IrF5 (C2/c)
functional: DFT-HSE06
maximum absolute site-projected moment within Ir spheres: 0.89 μ_B
maximum absolute site-projected moment within F spheres: 0.20 μ_B

Ni5(PO4)4 (P-1)
functional: DFT-HSE06
maximum absolute site-projected moment within Ni spheres: 1.73 μ_B
maximum absolute site-projected moment within O spheres: 0.14 μ_B

AcPaMo2O8 (actinium protactinium molybdenum oxide) (I-4)
functional: DFT-HSE06
maximum absolute site-projected moment within Mo spheres: 1.03 μ_B
maximum absolute site-projected moment within Pa spheres: 0.14 μ_B

Tl2PbCu(NO2)6 (Fmmm)
functional: DFT-HSE06
maximum absolute site-projected moment within Cu spheres: 0.66 μ_B

Na7Fe3O8 (sodium iron oxide) (P-1)
functional: DFT-HSE06
maximum absolute site-projected moment within Fe spheres: 3.71 μ_B
maximum absolute site-projected moment within O spheres: 0.23 μ_B

K2CeCuF8 (P-1)
functional: DFT-HSE06
maximum absolute site-projected moment within Cu spheres: 0.80 μ_B

K2CaMnI6 (potassium calcium manganese iodide) (R-3)
functional: DFT-HSE06
maximum absolute site-projected moment within Mn spheres: 4.63 μ_B

Ce3Pm4YN8 (R-3m)
functional: DFT-HSE06
remark: 4f moments left out
maximum absolute site-projected moment within Ce spheres: 0.80 μ_B

KAgRu2O8 (potassium silver ruthenium oxide) (C2/m)
functional: DFT-HSE06
maximum absolute site-projected moment within Ru spheres: 0.38 μ_B
maximum absolute site-projected moment within O spheres: 0.14 μ_B

TlPbTiBr6 (P1)
functional: DFT-HSE06
maximum absolute site-projected moment within Ti spheres: 0.86 μ_B

AcCrAsO6 (C2)
functional: DFT-HSE06
maximum absolute site-projected moment within Cr spheres: 1.68 μ_B

K3Zn2FeF9 (potassium zinc iron fluoride) (C2/m)
functional: DFT-HSE06
maximum absolute site-projected moment within Fe spheres: 3.48 μ_B

Rb2KUCl8 (rubidium potassium uranium chloride) (P2/m)
functional: DFT-HSE06
maximum absolute site-projected moment within U spheres: 1.06 μ_B

Ca2YbCu2O4Cl2 (I4/mmm)
functional: DFT-HSE06
maximum absolute site-projected moment within Yb spheres: 0.92 μ_B
maximum absolute site-projected moment within Cu spheres: 0.46 μ_B

MgNiBr4 (magnesium nickel bromide) (R-3m)
functional: DFT-HSE06
maximum absolute site-projected moment within Ni spheres: 1.65 μ_B
maximum absolute site-projected moment within Br spheres: 0.14 μ_B

CoPtTeO6 (P42nm)
functional: DFT-HSE06
maximum absolute site-projected moment within Co spheres: 2.59 μ_B

K2Na2AcO4 (potassium sodium actinium oxide) (C2/m)
functional: DFT-HSE06
maximum absolute site-projected moment within O spheres: 0.44 μ_B

InGa4S7 (Pmn21)
functional: DFT-HSE06
maximum absolute site-projected moment within In spheres: 0.22 μ_B

Li2MnGe3O8 (R-3m)
functional: DFT-HSE06
maximum absolute site-projected moment within Mn spheres: 4.23 μ_B

MgV4O4(PO4)4 (P-1)
functional: DFT-HSE06
maximum absolute site-projected moment within V spheres: 0.74 μ_B

Rb2KVF6 (rubidium potassium vanadium fluoride) (P-1)
functional: DFT-HSE06
maximum absolute site-projected moment within V spheres: 1.55 μ_B

Cr2VI6 (chromium vanadium iodide) (C2/m)
functional: DFT-HSE06
maximum absolute site-projected moment within Cr spheres: 3.73 μ_B
maximum absolute site-projected moment within V spheres: 2.69 μ_B

SrAg2CuCl6 (strontium silver copper chloride) (P1)
functional: DFT-HSE06
maximum absolute site-projected moment within Cu spheres: 0.68 μ_B

RaFeCl4 (radium iron chloride) (I4122)
functional: DFT-HSE06
maximum absolute site-projected moment within Fe spheres: 3.51 μ_B